| formula | space group | functional | result |
|---|---|---|---|
| Cs₄TlPb₂BiO₆ | P2₁ | Boltzmann equation in r2SCAN | wave-like tunneling fraction of the lattice thermal conductivity at room temperature from the Boltzmann transport equation with r2SCAN 25.61 %; lattice thermal conductivity anisotropy ratio κ_max/κ_min at room temperature (BTE, r2SCAN) 1.07; lowest directional κL at room temperature (r2SCAN, phonon BTE) 0.72 W m⁻¹ K⁻¹; r2SCAN Boltzmann-equation mean phonon linewidth relative to frequency at room temperature 6.54 %; lattice thermal conductivity (κxx + κyy + κzz)/3 at room temperature in r2SCAN 0.74 W m⁻¹ K⁻¹ |
| YNbB4 | Immm | DFT (r2SCAN) | σ_abs/V for a small spherical nanoparticle in water at λ = 400–700 nm 17 μm²/μm³; σ_abs/V for a small spherical nanoparticle in water at λ = 700–1350 nm 5.3 μm²/μm³ |
| P6₃mc AlN (101̄0) on a P4₂/mnm MgF₂ (110) substrate | - | r2SCAN+rVV10 with HSE06 band edges | Ev(AlN) - Ev(MgF₂) 4.15 eV; Ec(AlN) - Ec(MgF₂) 0.17 eV |
| Ga2HfTaN5 | P63mc | DFT (r2SCAN) | cell volume per atom 12.2 Å³/atom |